Simulation summary

With r2SCAN meta-GGA, we obtain for tantalum nickel arsenide (TaNi9As2) in P4/mmm a compression modulus of 206 GPa.

Calculations on Mg8PdPt2 in Immm with r2SCAN meta-GGA yield a compression modulus of 75 GPa.

Calculations on AgPd2Zn intermetallic in Fm-3m (relaxed from Fm-3m) with HSE06 hybrid DFT yield a compression modulus of 134 GPa.

With r2SCAN meta-GGA, we obtain for YCr2Fe2 intermetallic in I4/mmm a compression modulus of 72 GPa.

Calculations on Y2PtIn8 in P4/mmm with r2SCAN meta-GGA yield a compression modulus of 70 GPa.

With r2SCAN meta-GGA, we obtain for CaMgInGa intermetallic in F-43m a compression modulus of 43 GPa.

Calculations on Ba8PdPt3 intermetallic in R-3m with r2SCAN+rVV10 yield a compression modulus of 15 GPa.

With r2SCAN meta-GGA, we obtain for vanadium tungsten boride (VWB2) in Amm2 a compression modulus of 327 GPa.

Calculations on calcium indium sulfide in Pnma with r2SCAN+rVV10 yield a compression modulus of 76 GPa.

With r2SCAN meta-GGA, we obtain for V3Mn3Ga2 intermetallic in Pn-3m a compression modulus of 111 GPa.

Calculations on F2 O1 Pb2 in P4_2/nmc with r2SCAN meta-GGA yield a compression modulus of 33 GPa.

With PET-OMat-S (machine-learned potential), we obtain for CdHgZn2Te4 in Cm a compression modulus of 37 GPa.

Calculations on Al1 Ga4 La2 Lu1 O12 in Ibca with r2SCAN meta-GGA yield a compression modulus of 168 GPa.

Calculations on tin mercury sulfide (SnHgS2) in R-3m with DFT-LDA (remark: doubtful: it relaxed to a cell whose proportions differ from the given one's by over 8%) yield a compression modulus of 36 GPa.

With r2SCAN meta-GGA, we obtain for SrAg2F6 in Cmcm a compression modulus of 40 GPa.

With r2SCAN+U, we obtain for Sr2MgFeO6 in Fm-3m a compression modulus of 140 GPa.